Simulation summary

iron(III) fluoride (FeF3) (Cmcm, #63), start: HSE06 by G₀W₀@HSE06 => bandgap from single-shot GW on top of HSE06 4.57 eV, minimum spin-conserving direct band gap (HSE06+G0W0) 4.58 eV, CBM spin splitting ΔE_CBM (G₀W₀/HSE06) 0.00 eV, VBM spin splitting (G0W0, HSE06 starting point) 0.00 eV
AuAg (R-3m) by PBEsol => volume 17 Å³ per atom
Ge4 Mg1 Rh6 (P-6m2, #187) by r2SCAN => σ_abs/V for a small spherical nanoparticle in water at λ = 400–700 nm 15 μm²/μm³, σ_abs/V for a small spherical nanoparticle in water at λ = 700–1350 nm 4.6 μm²/μm³
Cd2Sn2SbP3 (C2) by r²SCAN+rVV10 => one-dimensional rms displacement of Cd atoms at 0 K 0.046 Å, one-dimensional rms displacement of Sn atoms at 0 K 0.040 Å, one-dimensional rms displacement of Sb atoms at 0 K 0.040 Å, one-dimensional rms displacement of P atoms at 0 K 0.051 Å
At4 Ge1 O12 (P-1, #2), W at the At position, site 2i at 0.49 0.78 0.73 by r²SCAN with HSE06 band edges => PL FWHM (300 K, hole capture, initial charge -1) 0.54 eV
SrLa6OsI12 (R-3) by r²SCAN+rVV10 => normalized volume derivative of the magnetic moment, (V/M)(dM/dV) 0.12, incompressibility K 16.9 GPa
ordered GaAs0.75P0.25 (P-43m, #215) by r2SCAN => shear modulus 50.1 GPa, Young's modulus 123 GPa, Poisson's coefficient ν 0.23, density ρ 5.03 g cm⁻³, incompressibility K 76.1 GPa, universal anisotropy index (5G_V/G_R + K_V/K_R − 6) 0.42
Cr2 Mg1 O9 P2 (Pnma, #62) by r²SCAN+U => minimum P–O interatomic distance 1.49 Å, minimum Cr–O interatomic distance 1.89 Å, minimum Mg–O interatomic distance 2.09 Å